formula  symmetry  system  method  remark  result
NiPdSi2  P21/m  neutral Si vacancy, site 2e at 0.16 0.25 0.92, Si-rich  r2SCAN  -  unrelaxed formation energy 1.41 eV; change of net moment 0.0 μB
orthorhombic Sr2Si  -  neutral Si vacancy, Si-rich  r2SCAN  -  unrelaxed formation energy 2.60 eV; change of net moment 1.9 μB
calcium ferrite-type Sc2SrO4  -  neutral Sc vacancy, site 4c at 0.07 0.25 0.39, Sc-rich  r2SCAN  -  unrelaxed formation energy 15.00 eV
graţianite (MnBi2S4)  -  neutral Bi vacancy, site 4i at 0.22 0 0.37, Bi-rich  r2SCAN  -  unrelaxed formation energy 3.46 eV; change of net moment 1 μB
Nb4Fe2N  Fd-3m  neutral Fe vacancy, Fe-rich  r2SCAN  -  unrelaxed formation energy 1.99 eV; change of net moment -1.9 μB
Zn2Sc2O5  R3m  neutral Zn vacancy, site 3a at 0 0 0, Zn-rich  r2SCAN  -  unrelaxed formation energy 7.10 eV; change of net moment 2 μB
LiErO2  P21/c  neutral Er vacancy, Er-rich  r2SCAN  ends as another defect, in which one Li atom has moved into the empty site  unrelaxed formation energy 15.69 eV; change of net moment without 4f moments 1 μB
Rb2CsSiF7  P4/mbm  neutral Cs vacancy, Cs-rich  r2SCAN  -  unrelaxed formation energy 6.25 eV
In3Sr5  I4/mcm  neutral Sr vacancy, site 4c at 0 0 0, Sr-rich  r2SCAN  -  unrelaxed formation energy 1.73 eV
In2S3  R-3c  neutral In vacancy, In-rich  r2SCAN  -  unrelaxed formation energy 6.37 eV
Mg2Co2AgZn5  P4/mbm  neutral Co vacancy, Co-rich  r2SCAN  -  unrelaxed formation energy 0.19 eV; change of net moment 1.6 μB
HP2-SiS2  P21/c  neutral S vacancy, site 4e at 0.26 0.14 0.25, S-rich  r2SCAN  -  unrelaxed formation energy 3.42 eV; change of net moment 0.0 μB
CdAg2SiSeS3  Cm  neutral S vacancy, site 2a at 0.87 0 0.7, S-rich  r2SCAN  -  unrelaxed formation energy 3.49 eV; change of net moment 0.0 μB
GaGeTe  R-3m  neutral Te vacancy, Te-rich  r2SCAN+rVV10  -  unrelaxed formation energy 3.28 eV; change of net moment 0.0 μB
ZnMg3O4  Cm  neutral Zn vacancy, Zn-rich  r2SCAN  -  unrelaxed formation energy 7.27 eV; change of net moment 2 μB
AlGaSb2  R3m  neutral Ga vacancy, Ga-rich  r2SCAN+rVV10  -  unrelaxed formation energy 3.02 eV
CuGaTeSe  Cc  neutral Se vacancy, Se-rich  r2SCAN+rVV10  -  unrelaxed formation energy 3.99 eV; change of net moment 0.0 μB
In9Ni4Sm11  Cmmm  neutral Ni vacancy, Ni-rich  r2SCAN  -  unrelaxed formation energy 0.82 eV; change of net moment without 4f moments 0.0 μB
monoclinic Nb2CuO6  P21/c  neutral O vacancy, site 4e at 0.44 0.08 0.84, O-rich  r2SCAN  -  unrelaxed formation energy 4.86 eV
TiPdSi  Pnma  neutral Pd vacancy, Pd-rich  r2SCAN  -  unrelaxed formation energy 2.83 eV; change of net moment 0.0 μB
ZnSrF4  I41/a  neutral Zn vacancy, Zn-rich  r2SCAN  -  unrelaxed formation energy 10.27 eV; change of net moment 2 μB
quasi-skutterudite Sn13Rh4Sr3  Pm-3n  neutral Sn vacancy, site 2a at 0 0 0, Sn-rich  r2SCAN  -  unrelaxed formation energy 0.05 eV; change of net moment 0.0 μB
PdCaF6  R-3  neutral Ca vacancy, Ca-rich  r2SCAN  -  unrelaxed formation energy 14.17 eV; change of net moment 2 μB